Compound & Space group & Method & Remark & Energy of formation [eV per atom] \\
\hline
trigonal C$_{5}$SiTi$_{4}$W$_{2}$ & P3m1, No. 156 & AM05 & doubtful: it includes the strain energy of another functional's geometry & -0.24 \\
YMg3Pt12 & P4/mmm & DFT (r2SCAN) & - & -0.72 \\